DFT results

HSE06 + SOC predicts that MgHg2Te3 [Cc] has a relaxation-time-normalized electrical conductivity of the undoped crystal at 600 K of 0.0018 ×10¹⁸ per Ω m s and a relaxation-time-normalized electrical conductivity of the undoped crystal at 900 K of 0.039 ×10¹⁸ per Ω m s. r²SCAN gives Ag2CuPSe4 [C2] a volume per atom of 23.3 Å³/atom. GGA-PBEsol gives Na3VH6 [R-3] a volume per atom of 11.6 Å³/atom. r²SCAN predicts that Sr3CaZn4 [P4/mmm] has a mean Bader effective charge QB of Sr of 1.23 e, a mean Bader effective charge QB of Ca of 1.29 e and a mean Bader effective charge QB of Zn of -1.24 e. r²SCAN gives MgZrPd2Bi2 [I-42d] an imaginary part of the interband dielectric function at 3 eV of 19 and an imaginary part of the interband dielectric function at 5 eV of 9.9. r²SCAN+rVV10 predicts that CsKZn2Cl6 [C2/c] has a hull distance of 33 meV per atom, a cohesive energy per atom of 3.10 eV/atom and a ρ_calc of 2.80 g cm⁻³. r²SCAN predicts that CdSnO3 [R3c] has a mean high-frequency relative permittivity of 4.546 and a directionally averaged long-wavelength refractive index of 2.132. HSE06 + SOC predicts that GaP/Al0.25Ga0.75As0.125P0.875 on GaP(001) has a band offset CBM(Al0.25Ga0.75As0.125P0.875) − CBM(GaP) of -0.144 eV, a band offset VBM(GaP) − VBM(Al0.25Ga0.75As0.125P0.875) of 0.030 eV, a computed energy gap of GaP of 2.218 eV and a computed energy gap of Al0.25Ga0.75As0.125P0.875 of 2.104 eV. r²SCAN predicts that Y3Zn4Al7 [C2/m] has a ratio of absorption cross-section to particle volume for a small sphere suspended in water at wavelengths of 400 to 700 nm of 11 μm²/μm³ and a ratio of absorption cross-section to particle volume for a small sphere suspended in water at wavelengths of 700 to 1350 nm of 4.9 μm²/μm³. HSE06 gives K2NaPbF8 [P2/m] a computed minimum vertical gap between the valence and conduction bands of 4.07 eV and a computed band gap in the presence of spin-orbit coupling of 4.07 eV. r²SCAN+rVV10 gives Ac2HgO2 [I4/mmm] a first-neighbor distance r(Ac–O) of 2.47 Å and a first-neighbor distance r(Hg–Ac) of 3.68 Å. AM05 predicts that an Au substitutional on Pd (next to 1 In, 6 Pd and 7 Ti) in Ti2Pd3In [P-3m1] (site fraction 1/18) has a N(E) within ~0.4 eV of EF of 0.944 states/eV per atom.